Computed values

V13Rh3 (space group Amm2) by DFT-r2SCAN → elastic tensor component C11 352 GPa, elastic tensor component C12 155 GPa, elastic tensor component C13 152 GPa, elastic tensor component C22 330 GPa, elastic tensor component C23 178 GPa, elastic tensor component C33 330 GPa
Pd3NiHf3As4 (space group Pm) by DFT-r2SCAN → elastic tensor component C44 57.6 GPa, elastic tensor component C55 53.2 GPa, elastic tensor component C66 76.2 GPa, elastic tensor component C15 1.3 GPa, elastic tensor component C25 1.1 GPa, elastic tensor component C35 7.5 GPa
Pt2Pd3Mn (space group Cmmm) by DFT-r2SCAN → elastic tensor component C11 253 GPa, elastic tensor component C12 176 GPa, elastic tensor component C13 176 GPa, elastic tensor component C22 256 GPa, elastic tensor component C23 152 GPa, elastic tensor component C33 255 GPa
PdNa2Se2 (space group Cmc21) by DFT-r2SCAN → elastic tensor component C11 103 GPa, elastic tensor component C12 22.8 GPa, elastic tensor component C13 20.5 GPa, elastic tensor component C22 49.3 GPa, elastic tensor component C23 26.6 GPa, elastic tensor component C33 46.7 GPa